Calculations on Ca5Cu2Ir2O12 in P1 with r2SCAN yield a cell volume V (Z = 1) of 268.6 Å³.
With PET-OMat-S (machine-learned potential), we obtain for Zr3PtPd2Zn3 in P-62m a cell volume V of 158.9 Å³ and a number of formula units Z of 1.
With PET-MAD-S 1.6 (machine-learned potential), we obtain for Na4B2O5 in C2/c a cell volume V of 490.3 Å³, a number of atoms in the cell of 44 and a volume per atom of 11.14 Å³.
Calculations on Cs3CaV2O8 in C2/m with r2SCAN yield a cell volume V (28 atoms) of 545.2 Å³.